{"formula": "CdRh₄Zn₂Ge", "sg": "P4/mmm", "xc": "HSE06 hybrid DFT", "theoretical bandgap [eV]": 0.00}
{"formula": "Pd₇Se₄", "sg": "P2₁2₁2", "xc": "PBEsol+DMFT at 600 K with a fixed double counting", "relative DMFT spectral weight of the magnetic ions at the poorer gap edge (taken as 0 for no gap or a gap set by a wide band) [%]": 0.00}
{"formula": "BaAu₂Si₂", "sg": "I4/mmm", "xc": "GGA-PBEsol", "mean atomic volume [Å³/atom]": 20.6}
{"formula": "TmPaN₂Se", "sg": "I4mm", "xc": "r2SCAN meta-GGA", "electron DOS mass mde [m₀]": 1.5, "effective density of states in the conduction band at 300 K [cm^-3]": 4.7e+19, "ΔE to next CB [eV]": 0.20, "effective mass (holes) [m₀]": 0.68, "density of states effective mass of holes [m₀]": 1.7, "Nv at 300 K [cm^-3]": 5.5e+19}